Sr2Pd3SnGe4 (space group P-4m2) was studied in DFT (r2SCAN), where its states at Fermi level with spin-orbit coupling equals 0.34 per eV per atom.

Within DFT (r2SCAN), tetragonal Sc5Mg2Pt2Ag (space group P4/mbm) is found to have a states at Fermi level with spin-orbit coupling of 0.61 per eV per atom.

Within DFT (r2SCAN), tetragonal Sr2AgSn (space group P4/mmm) is found to have a states at Fermi level with spin-orbit coupling of 0.44 per eV per atom.

Within DFT (r2SCAN), monoclinic Rh6Pt (space group C2/m) is found to have a states at Fermi level with spin-orbit coupling of 1.30 per eV per atom and a cohesive energy with spin-orbit coupling of 5.26 eV/atom.

La2AsICl (space group P3m1) was studied in r²SCAN+rVV10, where its states at Fermi level with spin-orbit coupling equals 0.35 per eV per atom.

Within r²SCAN+rVV10, orthorhombic TlPb3S4 (space group Pmmm) is found to have a states at Fermi level with spin-orbit coupling of 0.23 per eV per atom.

Within DFT (r2SCAN), tetragonal WNiPt14 (space group P4/mmm) is found to have a states at Fermi level with spin-orbit coupling of 1.02 per eV per atom and a cohesive energy with spin-orbit coupling of 5.37 eV/atom.

Within DFT (r2SCAN), hexagonal CaIr3Si2 (space group P6/mmm) is found to have a states at Fermi level with spin-orbit coupling of 0.30 per eV per atom and a cohesive energy with spin-orbit coupling of 5.92 eV/atom.

Within DFT (r2SCAN), orthorhombic ordered Ba0.5Sr0.5Au (space group Amm2) is found to have a states at Fermi level with spin-orbit coupling of 0.67 per eV per atom.

tetragonal Ru2TaGe (space group I4/mmm) was studied in DFT (r2SCAN), where its states at Fermi level with spin-orbit coupling equals 0.44 per eV per atom.

Rb2KEuI6 (space group C2/m) was studied in r²SCAN+rVV10, where its states at Fermi level with spin-orbit coupling equals 0.37 per eV per atom.

Within DFT (r2SCAN), rhombohedral YTaC2 (space group R-3m) is found to have a states at Fermi level with spin-orbit coupling of 0.15 per eV per atom and a cohesive energy with spin-orbit coupling of 7.33 eV/atom.